First-principles data

Compound	Space group	Method	Result
TiCuKTeSeS	P2<sub>1</sub>/m	DFT (r2SCAN)	size of the Cu NMR quadrupolar coupling C<sub>Q</sub> 9.52 MHz; highest zero-field quadrupole resonance frequency of the Cu nuclei 4.92 MHz; principal EFG component V<sub>zz</sub> at the Ti site -2.24 ×10²¹ V/m²; η<sub>Q</sub>(Ti) 0.58; size of the Ti NMR quadrupolar coupling C<sub>Q</sub> 13.4 MHz; highest zero-field quadrupole resonance frequency of the Ti nuclei 2.76 MHz
SnP2Se3S3	R3	r2SCAN+rVV10	size of the S NMR quadrupolar coupling C<sub>Q</sub> 28.9 MHz; highest zero-field quadrupole resonance frequency of the S nuclei 16.7 MHz
Zr<sub>2</sub>N<sub>2</sub>S	P6<sub>3</sub>/mmc	DFT (r2SCAN)	size of the N NMR quadrupolar coupling C<sub>Q</sub> 0.250 MHz; highest zero-field quadrupole resonance frequency of the N nuclei 0.188 MHz; principal EFG component V<sub>zz</sub> at the S site 1.81 ×10²¹ V/m²; η<sub>Q</sub>(S) 0.00; size of the S NMR quadrupolar coupling C<sub>Q</sub> 3.04 MHz; highest zero-field quadrupole resonance frequency of the S nuclei 1.52 MHz
CoHf<sub>4</sub>Ge	P4/mcc	DFT (r2SCAN)	size of the Co NMR quadrupolar coupling C<sub>Q</sub> 15.0 MHz; highest zero-field quadrupole resonance frequency of the Co nuclei 3.21 MHz; principal EFG component V<sub>zz</sub> at the Ge site 13.4 ×10²¹ V/m²; η<sub>Q</sub>(Ge) 0.00; size of the Ge NMR quadrupolar coupling C<sub>Q</sub> 63.7 MHz; highest zero-field quadrupole resonance frequency of the Ge nuclei 10.6 MHz
CsHgUBr6	P-31c	r2SCAN+U	size of the Br NMR quadrupolar coupling C<sub>Q</sub> 88.8 MHz; highest zero-field quadrupole resonance frequency of the Br nuclei 45.2 MHz
Ni<sub>2</sub>Th	P6/mmm	DFT (r2SCAN)	size of the Ni NMR quadrupolar coupling C<sub>Q</sub> 16.7 MHz; highest zero-field quadrupole resonance frequency of the Ni nuclei 8.35 MHz
Zr2TaZn	P4/mmm	DFT (r2SCAN)	size of the Ta NMR quadrupolar coupling C<sub>Q</sub> 1618 MHz; highest zero-field quadrupole resonance frequency of the Ta nuclei 347 MHz; principal EFG component V<sub>zz</sub> at the Zn site -1.73 ×10²¹ V/m²; η<sub>Q</sub>(Zn) 0.00; size of the Zn NMR quadrupolar coupling C<sub>Q</sub> 5.10 MHz; highest zero-field quadrupole resonance frequency of the Zn nuclei 1.53 MHz
Sr<sub>2</sub>As	Pnnm	r2SCAN+rVV10	size of the As NMR quadrupolar coupling C<sub>Q</sub> 27.9 MHz; highest zero-field quadrupole resonance frequency of the As nuclei 14.9 MHz